DFT results

When tetragonal LaPtSb in I4_1md is calculated with r2SCAN+rVV10+SOC, the computed band-gap energy is 0.00 eV. We ran r2SCAN meta-GGA on tetragonal Li2SrSiO4 in I-42m and found that its computed band-gap energy is 5.93 eV. When rhombohedral Ca4As2BrI in R-3m (on the lattice of Sr4As2BrI) is calculated with r2SCAN0+SOC, the computed band-gap energy is 3.15 eV. We ran HSE12s on tetragonal ordered Ta0.5Nb0.5Zn3 in P4/mmm and found that its computed band-gap energy is 0.00 eV. When monoclinic ordered Ta0.5Nb0.5O2 in C2/m is calculated with HSE06 hybrid DFT, the computed band-gap energy is 0.84 eV. When Sc10Ge3As3 in P-62m is calculated with r2SCAN meta-GGA, the computed band-gap energy is 0.00 eV. When ZrNH in F-43m is calculated with HSE06 hybrid DFT, the computed band-gap energy is 2.72 eV. When brucite Mg(OH)2 in P-3m1 is calculated with HSE06 hybrid DFT, the computed band-gap energy is 6.45 eV. When orthorhombic Ba2AgO3 in Immm is calculated with HSE06 hybrid DFT, the computed band-gap energy is 1.25 eV. We ran HSE06 hybrid DFT on orthorhombic K3WOS3Cl in Pca2_1 and found that its computed band-gap energy is 3.41 eV. When cubic CoSbTe in P2_13 is calculated with r2SCAN meta-GGA, the computed band-gap energy is 0.48 eV. When monoclinic Cu2NpBr6 in P2_1/c is calculated with HSE06 hybrid DFT, the computed band-gap energy is 2.31 eV.